Calculated properties

CoAuSe2 (R-3m) by r²SCAN with spin–orbit coupling (remark: The undoped crystal's own electrons and holes change the coefficient by 10 μV/K or more up to 10²⁰ per cm³ at 300 K, up to 10²⁰ at 600 K and up to 10²¹ at 900 K, and the second set's often at heavier doping and lower temperature too. Those values, of which some even have their sign reversed, hang on the overlap, and on giving electrons and holes the same relaxation time. r2SCAN can close a real gap. HSE06 gives these bands a gap of 0.36 eV) → intrinsic σ/τ at 300 K 12 ×10¹⁸ per Ω m s, intrinsic σ/τ at 600 K 16 ×10¹⁸ per Ω m s, intrinsic σ/τ at 900 K 22 ×10¹⁸ per Ω m s